DFT (PBEsol) run on CrFe2Cu (I4/mmm) (remark: doubtful) finished: elastic constant C12 = 187.7 GPa, elastic constant C13 = 141.3 GPa, elastic constant C33 = 249.1 GPa, elastic constant C44 = 148.9 GPa, largest spin moment on one atom = 1.884 μB, Poisson's ratio (Hill average) = 0.269
r²SCAN+D3(BJ) run on ordered EuGa0.5Al0.5 (#160) (remark: doubtful: it relaxed to a cell whose proportions differ from the given one's by over 8%) finished: elastic constant C12 = 17.14 GPa, elastic constant C13 = 17.11 GPa, elastic constant C33 = 24.28 GPa, elastic constant C44 = 17.84 GPa, largest spin moment on one atom = 7.157 μB, Poisson's ratio (Hill average) = 0.204